formula; space group; case; functional; remark; result
ScSbTe3; Pnma; Te on Sb's site, in the growth that favours it most; r2SCAN+rVV10 with HSE06 band edges; -; "ΔEf(q = +1) with the Fermi energy at the VBM 0.31 eV; ΔEf(q = 0) with the Fermi energy at the VBM 0.85 eV; ΔEf(q = -1) with the Fermi energy at the VBM 1.47 eV"
Cd2Sn2AsP3; C2; Li on Cd's site, in the growth that favours it most; r2SCAN+rVV10 with HSE06 band edges; -; "ΔEf(q = 0) with the Fermi energy at the VBM 1.05 eV; ΔEf(q = -1) with the Fermi energy at the VBM 1.07 eV"
olivine-type Mg2SiSe4; -; P substituting for Si, at the allowed chemical potentials that minimize its formation energy; r2SCAN with HSE06 band edges; further charges may be stable; "ΔEf(q = +1) with the Fermi energy at the VBM -0.44 eV; ΔEf(q = 0) with the Fermi energy at the VBM 1.46 eV; ΔEf(q = -1) with the Fermi energy at the VBM 3.14 eV; ΔEf(q = -2) with the Fermi energy at the VBM 5.93 eV; ΔEf(q = -3) with the Fermi energy at the VBM 8.63 eV"
Cu3InTiTe4; P2_1/m, #11; Ti vacancy, at the allowed chemical potentials that minimize its formation energy; r2SCAN+rVV10 with HSE06 band edges; "further charges may be stable; By its imaginary polar vibration the perfect crystal would distort at 0 K, and these numbers are for the undistorted form"; "ΔEf(q = +2) with the Fermi energy at the VBM 1.93 eV; ΔEf(q = +1) with the Fermi energy at the VBM 1.79 eV; ΔEf(q = 0) with the Fermi energy at the VBM 1.61 eV; ΔEf(q = -1) with the Fermi energy at the VBM 1.97 eV; ΔEf(q = -2) with the Fermi energy at the VBM 2.21 eV; ΔEf(q = -3) with the Fermi energy at the VBM 3.03 eV"
monoclinic indium(II) selenide; -; H interstitial, at the allowed chemical potentials that minimize its formation energy; r2SCAN+rVV10 with HSE06 band edges; -; "ΔEf(q = +1) with the Fermi energy at the VBM 1.02 eV; ΔEf(q = -1) with the Fermi energy at the VBM 2.92 eV"
BeCdGe2P4; I-4, #82; Cd vacancy, at the allowed chemical potentials that minimize its formation energy; r2SCAN with HSE06 band edges; further charges may be stable; "ΔEf(q = +1) with the Fermi energy at the VBM 1.69 eV; ΔEf(q = 0) with the Fermi energy at the VBM 2.22 eV; ΔEf(q = -2) with the Fermi energy at the VBM 3.50 eV"
SrLa2S2F4; I4/mmm, #139; Mg substituting for La, at the allowed chemical potentials that minimize its formation energy; r2SCAN with HSE06 band edges; further charges may be stable; ΔEf(q = -1) with the Fermi energy at the VBM 2.92 eV
Mg2ZnO3; P-3m1; interstitial H, in the growth that favours it most; r2SCAN with HSE06 band edges; -; "ΔEf(q = +1) with the Fermi energy at the VBM -0.90 eV; ΔEf(q = -1) with the Fermi energy at the VBM 7.82 eV"
CaMg2As2; P-3m1, #164; C substituting for As, at the allowed chemical potentials that minimize its formation energy; r2SCAN with HSE06 band edges; further charges may be stable; "ΔEf(q = 0) with the Fermi energy at the VBM 2.24 eV; ΔEf(q = -1) with the Fermi energy at the VBM 2.59 eV"
SrIn2Se4; Fddd, #70; In interstitial, at the allowed chemical potentials that minimize its formation energy; r2SCAN+rVV10 with HSE06 band edges; further charges may be stable; "ΔEf(q = +3) with the Fermi energy at the VBM -1.56 eV; ΔEf(q = +2) with the Fermi energy at the VBM -1.17 eV; ΔEf(q = +1) with the Fermi energy at the VBM -0.84 eV"
Cd4TeSeS2; I-42m, #121; Fe substituting for Cd, at the allowed chemical potentials that minimize its formation energy; r2SCAN+rVV10 with HSE06 band edges; -; "ΔEf(q = +1) with the Fermi energy at the VBM -0.32 eV; ΔEf(q = 0) with the Fermi energy at the VBM 0.43 eV; ΔEf(q = -1) with the Fermi energy at the VBM 2.68 eV"
Ga3AlP4; P-43m, #215; Al-on-Ga antisite, at the allowed chemical potentials that minimize its formation energy; r2SCAN with HSE06 band edges; -; ΔEf(q = 0) with the Fermi energy at the VBM 0.00 eV